Task: estimate the PBEsol result for YLi5F8 (I-4m2).
Answer: shear modulus (VRH average) 34.05 GPa, Young's modulus (Voigt–Reuss–Hill average) 88.88 GPa, elastic constant C11 128.5 GPa, elastic constant C12 42.42 GPa, elastic constant C13 49.49 GPa and elastic constant C33 147.2 GPa

Task: estimate the PET-OMAD-S (machine-learned potential) result for Y₂SiSe (P4/mmm).
Answer: shear modulus (VRH average) 43.31 GPa, Young's modulus (Voigt–Reuss–Hill average) 108.5 GPa, elastic constant C11 119.5 GPa, elastic constant C12 78.06 GPa, elastic constant C13 16.93 GPa and elastic constant C33 195.9 GPa

Task: estimate the SevenNet-l3i5 (machine-learned potential) result for the Ir-Ag compound Ir₈Ag (I4/mmm).
Answer: shear modulus (VRH average) 93.00 GPa, Young's modulus (Voigt–Reuss–Hill average) 252.5 GPa, elastic constant C11 440.4 GPa, elastic constant C12 196.1 GPa, elastic constant C13 252.4 GPa and elastic constant C33 373.7 GPa

Q: What does MACE-MPA-0 (machine-learned potential) give for CdH12TeO9 (R3) (on the lattice of MgH12TeO9)?
A: The shear modulus (VRH average) is 14.21 GPa, the Young's modulus (Voigt–Reuss–Hill average) is 38.36 GPa, the elastic constant C11 is 81.97 GPa, the elastic constant C12 is 45.59 GPa, the elastic constant C13 is 20.88 GPa and the elastic constant C33 is 58.41 GPa.